TiV5W6 (#71) by r²SCAN => nearest neighbours (V–W) 2.65 Å, nearest neighbours (Ti–W) 2.69 Å
Ga2O3 (#87), no spin by r²SCAN => density 5.47 g/cm³, cohesive energy 4.86 eV/atom [lab value: Ga2O3 (hexagonal): density 6440 kg/m³, or 6.44 g/cm³; Ga2O3 (β, monoclinic, C2/m): cohesive energy 4.9031 eV per atom (0 K)]
Ba4In2Te2Se5 (#127), K on the Ba site, site 4e at 0 0 0.29, in the growth that favours it most by r2SCAN+rVV10 with HSE06 band edges (remark: further charges may be stable) => formation energy with Fermi level at valence band top (charge 0) 0.78 eV, formation energy with Fermi level at valence band top (charge -1) 1.27 eV
BiPO4 (#31) by r²SCAN => electrons per atom (filled shells, O 2p) 5.0, band centre from the valence band top (filled shells, O 2p) -3.21 eV
marcasite-type FeSe2 (Pnnm), at 4 GPa by GGA-PBEsol (remark: without LO-TO splitting) => highest zone-center phonon frequency 342 cm⁻¹
Sr2FeMoO6 (#14) by r2SCAN+U => mean Bader basin volume (Sr) 15.7 Å³, mean Bader basin volume (Fe) 7.5 Å³, mean Bader basin volume (Mo) 9.0 Å³, mean Bader basin volume (O) 12.6 Å³
MnFe5Pd2 (#47), +1% biaxial strain in the (001) plane by r²SCAN => density of states within about 0.2 eV of the Fermi level 0.610 states/eV per atom, spin polarisation near the Fermi level -54.39 %, largest spin moment on one atom 3.855 μB, energy relative to the unstrained cell 1.092 meV/atom, mean in-plane stress, positive in tension 1.172 GPa
HfPd2Au6 (C2/m) by r²SCAN => interband ε2 (0.5 eV) 73, interband ε2 (0.75 eV) 43, interband ε2 (1 eV) 32, interband ε2 (1.25 eV) 27, interband ε2 (1.5 eV) 26, interband ε2 (2 eV) 19
SbS (#164) by r²SCAN => computed band gap 0.00 eV
CsPrZnSeS2 (#63) by r2SCAN+rVV10 => volume 30.3 Å³ per atom
Ba2ZrTiO6 (#225) by r²SCAN (remark: without LO-TO splitting) => highest zone-center phonon frequency 779 cm⁻¹
CaMg5Se6 (C2/m), +0.8% biaxial strain in the (100) plane by GGA-PBEsol => hole mass (harmonic mean over directions) 0.375 m_e, energy relative to the unstrained cell 1.010 meV/atom, mean in-plane stress, positive in tension 0.982 GPa
Ni6BP2 (#189) by r²SCAN (remark: metallic, and in good metals electrons carry most of the heat) => electronic thermal conductivity by Wiedemann Franz at 300 K 62 W/(m K), bulk over shear modulus 2.46, longitudinal sound speed 6.78 km/s, transverse sound speed 3.48 km/s, mean sound speed 3.90 km/s, Debye temperature 539 K, minimum lattice thermal conductivity 1.6 W/(m K)
Cs3ZnH5 (#140), Mn on the Zn site by HSE => transition level above valence band (+1/0) 0.24 eV, transition level below conduction band (+1/0) 3.46 eV
Cu5S4 (#121) by r²SCAN => mean Bader basin volume (Cu) 12.3 Å³, mean Bader basin volume (S) 21.5 Å³
Cr4TiTe8 (P-3m1) by r2SCAN+SOC => magnetic anisotropy constant 0.86 MJ/m³, magnetic anisotropy energy 0.44 meV per magnetic atom, magnetic anisotropy field 5.3 T, magnetic hardness parameter 2.56, bound on the energy product 33 kJ/m³, spin magnetisation 0.41 T
Mo on SiGe(110) by r2SCAN with HSE06 band edges => electron barrier 0.72 eV, hole barrier 0.32 eV
Ni2VTaO6 (#146) by r²SCAN => formation energy -2.21 eV per atom
Pd4Cu3Al2(001) surface (#139) by GGA-PBEsol => surface energy 1.81 J/m²
Bi2Sn3Se6 (#166) by r2SCAN+rVV10 => bulk over shear modulus 1.67, longitudinal sound speed 3.32 km/s, transverse sound speed 1.91 km/s, mean sound speed 2.13 km/s, Debye temperature 209 K, minimum lattice thermal conductivity 0.43 W/(m K)
Au4Ga3Sb3 (#156) by PET-OMAD-S (machine-learned potential) => lowest optical phonon at the zone centre (negative if imaginary) 13.92 cm⁻¹
K6IBr3Cl2 (#12) by r²SCAN => r2SCAN gap without the coupling 4.91 eV
Rb5NbS4F2 (#38) by r2SCAN+rVV10 => distance to the next valence band 0.05 eV
La6Ga5Al (Immm) by r²SCAN => wavelength (dip in reflectance) 620 nm, reflectance (dip in reflectance) 57 %
Ba3SrIrO6 (R-3c), (11-20) surface, ending in 2 Ba over 2 O by r²SCAN => outer atoms move out from slab middle (Ba) -0.21 Å
ZnCr5S8 (#119) by r²SCAN => bulk modulus 93 GPa
CdCN2(01-12) surface (#166), N termination above CdC by r²SCAN => computed gap at face 2.13 eV
AgIn0.1Ga0.9Te2 (I-42d), random alloy by r2SCAN+rVV10 => mixing energy 1.2 meV/atom, interaction parameter 0.052 eV per shared site, density 5.96 g/cm³, volume above Vegard's law 0.0 %
ZnTi(BO3)2 (#14) by r²SCAN => field gradient Vzz (Zn) 3.18 ×10²¹ V/m², field gradient's asymmetry (Zn) 0.94, quadrupole coupling size (Zn) 9.37 MHz, highest NQR line (Zn) 2.50 MHz, field gradient Vzz (Ti) 2.83 ×10²¹ V/m², field gradient's asymmetry (Ti) 0.98
o-MgB12C2 by r²SCAN => energy above hull 0.0 meV/atom, cohesive energy 6.28 eV/atom, density 2.72 g/cm³
LiZnAlF6 (#163) by r²SCAN => bulk over shear modulus 1.97, longitudinal sound speed 5.16 km/s, transverse sound speed 2.84 km/s, mean sound speed 3.16 km/s, Debye temperature 429 K, minimum lattice thermal conductivity 1.3 W/(m K)
15R-SiC, N on the C site, site 3a at 0 0 0.58, in the growth that favours it most by r2SCAN with HSE06 band edges => formation energy with Fermi level in mid gap 0.12 eV